Computed values

| formula | symmetry | functional | result |
|---|---|---|---|
| Sc4Ni2Pd | R-3m, No. 166 | r2SCAN | energy above the ground-state hull 68 meV atom⁻¹; energy of cohesion 4.70 eV atom⁻¹; total DOS at the Fermi energy 0.71 per eV per atom; Sommerfeld constant without mass enhancement 11.83 mJ/(mol K²); crystal density 5.30 g/cm^3 |
| ZrIrCu4 | F-43m, No. 216 | r2SCAN | energy above the ground-state hull 26 meV atom⁻¹; energy of cohesion 5.03 eV atom⁻¹; total DOS at the Fermi energy 0.82 per eV per atom; Sommerfeld constant without mass enhancement 11.58 mJ/(mol K²); crystal density 11.26 g/cm^3; formation energy per atom including spin-orbit coupling -0.296 eV atom⁻¹ |
| La3YAl8 | P3m1, No. 156 | r2SCAN | energy above the ground-state hull 31 meV atom⁻¹; energy of cohesion 4.24 eV atom⁻¹; total DOS at the Fermi energy 0.65 per eV per atom; Sommerfeld constant without mass enhancement 18.2 mJ/(mol K²); crystal density 4.55 g/cm^3 |
| ScZn2Al | P4/mmm, No. 123 | r2SCAN | energy above the ground-state hull 52 meV atom⁻¹; energy of cohesion 2.99 eV atom⁻¹; total DOS at the Fermi energy 0.58 per eV per atom; Sommerfeld constant without mass enhancement 5.48 mJ/(mol K²); crystal density 5.08 g/cm^3 |
| EuGe2O5 | C2/c, No. 15 | r2SCAN | energy above the ground-state hull 20 meV atom⁻¹; energy of cohesion 5.25 eV atom⁻¹; total DOS at the Fermi energy 0.42 per eV per atom; Sommerfeld constant without mass enhancement 8.00 mJ/(mol K²); crystal density 6.46 g/cm^3 |
| Hf6Ru7Ga16 | Fm-3m, No. 225 | r2SCAN | energy above the ground-state hull 94 meV atom⁻¹; energy of cohesion 4.86 eV atom⁻¹; total DOS at the Fermi energy 0.44 per eV per atom; Sommerfeld constant without mass enhancement 30.2 mJ/(mol K²); crystal density 10.43 g/cm^3; formation energy per atom including spin-orbit coupling -0.456 eV atom⁻¹ |
| Sr3Cu2Si3 | Cmcm, No. 63 | r2SCAN | energy above the ground-state hull 59 meV atom⁻¹; energy of cohesion 3.79 eV atom⁻¹; total DOS at the Fermi energy 0.51 per eV per atom; Sommerfeld constant without mass enhancement 9.60 mJ/(mol K²); crystal density 4.13 g/cm^3 |
| Fe5Sn | C2/m, No. 12 | r2SCAN | energy above the ground-state hull 35 meV atom⁻¹; energy of cohesion 4.40 eV atom⁻¹; total DOS at the Fermi energy 0.47 per eV per atom; Sommerfeld constant without mass enhancement 6.72 mJ/(mol K²); crystal density 8.40 g/cm^3; formation energy per atom including spin-orbit coupling 0.036 eV atom⁻¹ |